Simulation summary

γ-CaSO4 (P6_422, #181), calculated at 600 K / r2SCAN / intragrain lattice thermal conductivity along a for a grain size of 100 nm: 1.2 W/mK / intragranular κ_lat along the b axis (grain size 100 nm): 1.2 W/mK
hexagonal YVO3 (P6_3cm, #185), calculated at 600 K / r2SCAN+U / intragrain lattice thermal conductivity along a for a grain size of 100 nm: 3.8 W/mK / intragranular κ_lat along the b axis (grain size 100 nm): 3.8 W/mK / phonon thermal conductivity in the c direction inside one 100 nm grain: 4.5 W/mK
orthorhombic Na3Ca2TaO6 (Fddd, #70), calculated at 600 K / r2SCAN / intragrain lattice thermal conductivity along a for a grain size of 100 nm: 2.0 W/mK / intragranular κ_lat along the b axis (grain size 100 nm): 1.9 W/mK / phonon thermal conductivity in the c direction inside one 100 nm grain: 1.8 W/mK
tetragonal SrLaCrO4 (I4mm, #107), calculated at 600 K / r2SCAN+U / intragrain lattice thermal conductivity along a for a grain size of 100 nm: 2.5 W/mK / intragranular κ_lat along the b axis (grain size 100 nm): 2.5 W/mK / phonon thermal conductivity in the c direction inside one 100 nm grain: 2.3 W/mK
tetragonal AgZnPS4 (I-4, #82), calculated at 300 K / r2SCAN / intragrain lattice thermal conductivity along a for a grain size of 100 nm: 1.0 W/mK / intragranular κ_lat along the b axis (grain size 100 nm): 1.0 W/mK / phonon thermal conductivity in the c direction inside one 100 nm grain: 1.1 W/mK
monoclinic Li2ZnSiO4 (P2_1/c, #14), calculated at 600 K / r2SCAN / intragrain lattice thermal conductivity along a for a grain size of 100 nm: 3.5 W/mK / intragranular κ_lat along the b axis (grain size 100 nm): 3.0 W/mK / phonon thermal conductivity in the c direction inside one 100 nm grain: 3.4 W/mK
Ni2ZrSnO6 (R3), at 600 K / r2SCAN+U / intragrain lattice thermal conductivity along a for a grain size of 100 nm: 4.1 W/mK / intragranular κ_lat along the b axis (grain size 100 nm): 4.1 W/mK / phonon thermal conductivity in the c direction inside one 100 nm grain: 4.3 W/mK
trigonal Al2Se3 (P3m1, #156), calculated at 300 K / r2SCAN+rVV10 / intragrain lattice thermal conductivity along a for a grain size of 100 nm: 7.5 W/mK / intragranular κ_lat along the b axis (grain size 100 nm): 7.5 W/mK / phonon thermal conductivity in the c direction inside one 100 nm grain: 0.72 W/mK
matlockite-type NdOCl, calculated at 300 K / r2SCAN / intragrain lattice thermal conductivity along a for a grain size of 100 nm: 6.2 W/mK / intragranular κ_lat along the b axis (grain size 100 nm): 6.2 W/mK / phonon thermal conductivity in the c direction inside one 100 nm grain: 1.5 W/mK
Sr3Fe2(SeO3)6 (R-3c), at 600 K / r2SCAN+U / intragrain lattice thermal conductivity along a for a grain size of 100 nm: 1.2 W/mK / intragranular κ_lat along the b axis (grain size 100 nm): 1.2 W/mK / phonon thermal conductivity in the c direction inside one 100 nm grain: 0.96 W/mK
X1-Er2SiO5, calculated at 300 K / r2SCAN / intragrain lattice thermal conductivity along a for a grain size of 100 nm: 1.8 W/mK / intragranular κ_lat along the b axis (grain size 100 nm): 2.4 W/mK / phonon thermal conductivity in the c direction inside one 100 nm grain: 2.5 W/mK
trigonal ZnMnIrO6 (P-31c, #163), calculated at 300 K / r2SCAN+U / intragrain lattice thermal conductivity along a for a grain size of 100 nm: 6.1 W/mK / intragranular κ_lat along the b axis (grain size 100 nm): 6.1 W/mK / phonon thermal conductivity in the c direction inside one 100 nm grain: 3.5 W/mK
Mg2InPN4 (Pmn21), at 300 K / r2SCAN / intragrain lattice thermal conductivity along a for a grain size of 100 nm: 12 W/mK / intragranular κ_lat along the b axis (grain size 100 nm): 7.2 W/mK / phonon thermal conductivity in the c direction inside one 100 nm grain: 9.8 W/mK
tetragonal Zr2Ni2AlBi (I-42d, #122), calculated at 300 K / r2SCAN / intragrain lattice thermal conductivity along a for a grain size of 100 nm: 5.3 W/mK / intragranular κ_lat along the b axis (grain size 100 nm): 5.3 W/mK / phonon thermal conductivity in the c direction inside one 100 nm grain: 3.9 W/mK
triclinic Y2Cu(SO4)2(TeO3)2 (P-1, #2), calculated at 300 K / r2SCAN / intragrain lattice thermal conductivity along a for a grain size of 100 nm: 2.3 W/mK / intragranular κ_lat along the b axis (grain size 100 nm): 1.5 W/mK / phonon thermal conductivity in the c direction inside one 100 nm grain: 1.7 W/mK
tetragonal PbZrO4 (I4_1md, #109), calculated at 600 K / r2SCAN / intragrain lattice thermal conductivity along a for a grain size of 100 nm: 3.8 W/mK / intragranular κ_lat along the b axis (grain size 100 nm): 3.8 W/mK / phonon thermal conductivity in the c direction inside one 100 nm grain: 4.0 W/mK
tetragonal CuAl3P2Se2 (P-4m2, #115), calculated at 300 K / r2SCAN / intragrain lattice thermal conductivity along a for a grain size of 100 nm: 6.6 W/mK / intragranular κ_lat along the b axis (grain size 100 nm): 6.6 W/mK / phonon thermal conductivity in the c direction inside one 100 nm grain: 1.5 W/mK
triclinic Lu3CuO6 (P-1, #2), calculated at 600 K / r2SCAN / intragrain lattice thermal conductivity along a for a grain size of 100 nm: 2.8 W/mK / intragranular κ_lat along the b axis (grain size 100 nm): 2.6 W/mK / phonon thermal conductivity in the c direction inside one 100 nm grain: 2.4 W/mK
orthorhombic AuCrSnSe3 (Cmcm, #63), calculated at 300 K / r2SCAN (remark: metallic, and in good metals electrons carry most of the heat; the lattice part leaves out scattering by electrons, so may be too high) / intragrain lattice thermal conductivity along a for a grain size of 100 nm: 1.9 W/mK / intragranular κ_lat along the b axis (grain size 100 nm): 0.51 W/mK / phonon thermal conductivity in the c direction inside one 100 nm grain: 1.5 W/mK
Ba4OI6 (P63mc), at 300 K / r2SCAN+rVV10 / intragrain lattice thermal conductivity along a for a grain size of 100 nm: 0.47 W/mK / intragranular κ_lat along the b axis (grain size 100 nm): 0.47 W/mK / phonon thermal conductivity in the c direction inside one 100 nm grain: 0.46 W/mK
orthorhombic BaAu2P4 (Fddd, #70), calculated at 300 K / r2SCAN / intragrain lattice thermal conductivity along a for a grain size of 100 nm: 3.8 W/mK / intragranular κ_lat along the b axis (grain size 100 nm): 3.9 W/mK / phonon thermal conductivity in the c direction inside one 100 nm grain: 0.48 W/mK
orthorhombic Yb(OH)2Cl (Pnma, #62), calculated at 300 K / r2SCAN+rVV10 / intragranular κ_lat along the b axis (grain size 100 nm): 6.0 W/mK / phonon thermal conductivity in the c direction inside one 100 nm grain: 3.3 W/mK
trigonal CaPtTeO6 (P312, #149), calculated at 600 K / r2SCAN / intragrain lattice thermal conductivity along a for a grain size of 100 nm: 6.8 W/mK / intragranular κ_lat along the b axis (grain size 100 nm): 6.8 W/mK / phonon thermal conductivity in the c direction inside one 100 nm grain: 2.0 W/mK
AgO (P21/c), at 600 K / r2SCAN / intragrain lattice thermal conductivity along a for a grain size of 100 nm: 2.8 W/mK / intragranular κ_lat along the b axis (grain size 100 nm): 2.1 W/mK / phonon thermal conductivity in the c direction inside one 100 nm grain: 3.4 W/mK